With r²SCAN, we obtain for LaIr$_2$Ga$_9$ (P6/mmm, #191) (remark: metallic, and in good metals electrons carry most of the heat) a Pugh ratio (K/G) of 3.39, a longitudinal elastic wave velocity (v$_l$) of 3.98 km s⁻¹, a speed of sound (transverse waves) of 1.83 km s⁻¹, a v$_m$ of 2.06 km s⁻¹, a Debye temperature T$_D$ of 232 K and a κ$_{min}$ of 0.61 W/m·K.

Calculations on Chevrel-phase SmMo$_6$S$_8$ with r²SCAN (remark: metallic, and in good metals electrons carry most of the heat) yield a Pugh ratio (K/G) of 1.94, a longitudinal elastic wave velocity (v$_l$) of 5.18 km s⁻¹, a speed of sound (transverse waves) of 2.87 km s⁻¹, a v$_m$ of 3.19 km s⁻¹, a Debye temperature T$_D$ of 360 K and a κ$_{min}$ of 0.87 W/m·K.

Calculations on La4ZnSn8 (Pmm2) with r²SCAN (remark: metallic, and in good metals electrons carry most of the heat) yield a Pugh ratio (K/G) of 1.70, a longitudinal elastic wave velocity (v$_l$) of 3.79 km s⁻¹, a speed of sound (transverse waves) of 2.18 km s⁻¹, a v$_m$ of 2.42 km s⁻¹, a Debye temperature T$_D$ of 235 K and a κ$_{min}$ of 0.48 W/m·K.

Calculations on WMo$_8$ (I4/mmm, #139) with r²SCAN (remark: metallic, and in good metals electrons carry most of the heat) yield a Pugh ratio (K/G) of 2.13, a longitudinal elastic wave velocity (v$_l$) of 6.36 km s⁻¹, a speed of sound (transverse waves) of 3.41 km s⁻¹, a v$_m$ of 3.81 km s⁻¹, a Debye temperature T$_D$ of 453 K and a κ$_{min}$ of 1.2 W/m·K.

With r²SCAN, we obtain for CrLaB₄ (Pbam) (remark: metallic, and in good metals electrons carry most of the heat) a Pugh ratio (K/G) of 1.11, a longitudinal elastic wave velocity (v$_l$) of 8.15 km s⁻¹, a speed of sound (transverse waves) of 5.22 km s⁻¹, a v$_m$ of 5.73 km s⁻¹, a Debye temperature T$_D$ of 767 K and a κ$_{min}$ of 2.1 W/m·K.

Calculations on ZrCo$_2$GaAl$_4$ (I4/mmm, #139) with r²SCAN (remark: metallic, and in good metals electrons carry most of the heat) yield a Pugh ratio (K/G) of 1.35, a longitudinal elastic wave velocity (v$_l$) of 6.87 km s⁻¹, a speed of sound (transverse waves) of 4.19 km s⁻¹, a v$_m$ of 4.63 km s⁻¹, a Debye temperature T$_D$ of 567 K and a κ$_{min}$ of 1.4 W/m·K.

With r²SCAN, we obtain for Y3FeAg (P21/m) (remark: metallic, and in good metals electrons carry most of the heat) a Pugh ratio (K/G) of 2.53, a longitudinal elastic wave velocity (v$_l$) of 3.91 km s⁻¹, a speed of sound (transverse waves) of 1.99 km s⁻¹, a v$_m$ of 2.23 km s⁻¹, a Debye temperature T$_D$ of 226 K and a κ$_{min}$ of 0.51 W/m·K.

Calculations on AlAg₂SbS₄ (P1) with r²SCAN yield a Pugh ratio (K/G) of 3.27, a longitudinal elastic wave velocity (v$_l$) of 3.74 km s⁻¹, a speed of sound (transverse waves) of 1.74 km s⁻¹, a v$_m$ of 1.96 km s⁻¹, a Debye temperature T$_D$ of 206 K and a κ$_{min}$ of 0.50 W/m·K.